Calculated properties

We ran DFT (r2SCAN) on La2Ag in I4/mmm and found that its states at the Fermi level is 0.98 per eV per atom.
We ran DFT (r2SCAN) on Ti₂SnC MAX phase in P6₃/mmc and found that its states at the Fermi level is 0.43 per eV per atom.
When TiNb6V in Cmmm is calculated with DFT (r2SCAN), the states at the Fermi level is 1.15 per eV per atom.
When Fe₂Pd₃Pt₄ in C2/m is calculated with DFT (r2SCAN), the states at the Fermi level is 0.71 per eV per atom.